Calculated properties

[DFT (r2SCAN)] ErInPt [P-62m] (remark: 4f levels left out): energy above the ground-state hull = 0.0 meV per atom, DOS at EF = 0.76 per eV per atom, unrenormalised electronic heat capacity coefficient = 5.34 mJ/(mol K²), density ρ = 12.5 g/cm^3, heat of formation with spin-orbit effects included = -1.132 eV/atom
[DFT (r2SCAN)] BaNiSn₃ [I4mm]: energy above the ground-state hull = 10 meV per atom, E_coh per atom = 3.79 eV/atom, DOS at EF = 0.38 per eV per atom, unrenormalised electronic heat capacity coefficient = 4.50 mJ/(mol K²), density ρ = 7.16 g/cm^3, heat of formation with spin-orbit effects included = -0.491 eV/atom
[r2SCAN+rVV10] Cr₂HfK₃Se₆ [C2/m]: energy above the ground-state hull = 28 meV per atom, E_coh per atom = 4.02 eV/atom, DOS at EF = 0.48 per eV per atom, unrenormalised electronic heat capacity coefficient = 13.4 mJ/(mol K²), density ρ = 4.94 g/cm^3, heat of formation with spin-orbit effects included = -1.256 eV/atom
[DFT (r2SCAN)] Al₂IrMn₄Ni [P-4m2]: energy above the ground-state hull = 18 meV per atom, E_coh per atom = 4.42 eV/atom, DOS at EF = 0.45 per eV per atom, unrenormalised electronic heat capacity coefficient = 8.40 mJ/(mol K²), density ρ = 8.16 g/cm^3, heat of formation with spin-orbit effects included = -0.428 eV/atom
[PBEsol+DMFT] MoPt₅ [P2/m]: Sommerfeld parameter γ = 17.082 mJ/(mol K²)
[r2SCAN, harmonic] orthorhombic CaHfO₃ [Pnma]: r2SCAN first phonon gap ω_top/ω_bottom (no gap = 1) = 1.2, zero-point energy (ZPE) calculated with r2SCAN = 60.0 meV per atom, r²SCAN-calculated S_vib at 298 K = 106.0 J/(mol K); vs expt.: standard entropy = 100.5 J/(mol K) (298 K)
[DFT (r2SCAN)] LaO₉V₃ [P2₁/m]: phonon contribution to the entropy (T = 50 K) = 21 J/(mol K), phonon contribution to the entropy (T = 100 K) = 70 J/(mol K), phonon contribution to the entropy (T = 200 K) = 173 J/(mol K), phonon contribution to the entropy (T = 298 K) = 257 J/(mol K), phonon contribution to the entropy (T = 600 K) = 445 J/(mol K), phonon contribution to the entropy (T = 1000 K) = 599 J/(mol K)
[PBEsol+DMFT] AgAl₂PtTi₂ [P-6m2]: Sommerfeld parameter γ = 15.732 mJ/(mol K²)